Simulation summary

monoclinic AsNd5S5 (space group C2/m) was studied in r2SCAN, where its V/N equals 26.7 A^3/atom. Na2LiZnBr5 (space group Cmc21) was studied in r2SCAN+rVV10, where its calculated smallest direct gap equals 3.88 eV. Within r2SCAN, a substitutional Ga impurity at the Ge site (Ga_{Ge}) in trigonal scandium zinc aluminum germanide (Sc3ZnAl3Ge2) (space group P31m) (1 in 6) is found to have an a of 6.796 Å, a lattice parameter c of 3.958 Å, an average nearest-neighbor distance at the 9-coordinate dopant site of 2.774 Å and a per-atom volume change ΔV/V0 of 0.223 %. Ca2AuCuP2 (space group P-6m2) (-0.5% biaxial strain in the (10-10) plane) was studied in PBEsol, where its min. optical phonon freq. at Γ (imag. as negative) equals 66.50 cm^-1. Within r2SCAN, cubic intermetallic Ce3Pr (space group Pm-3m) is found to have a shear elastic modulus of 16 GPa and a Young modulus of 35 GPa. monoclinic EuCl3·6H2O (space group P2/c) was studied in r2SCAN+rVV10, where its number of electrons in occupied 1s states per H atom equals 0.4, its hydrogen 1s band centre (filled states only, valence band top at zero) equals -6.22 eV, its number of electrons in occupied 3p states per Cl atom equals 5.5 and its chlorine 3p band centre (filled states only, valence band top at zero) equals -0.59 eV. Ac2AuO2 (space group I4/mmm) was studied in r2SCAN, where its V/N equals 23.6 A^3/atom. BaAu2Te2S6 (space group P-1) was studied in r2SCAN+rVV10, where its band gap pressure coefficient equals -461 meV/GPa, its calculated dE_g/d ln V equals 2.96 eV, its calculated rate of change of the minimum vertical gap with the natural logarithm of volume equals 3.65 eV and its bulk modulus (K) equals 6.4 GPa.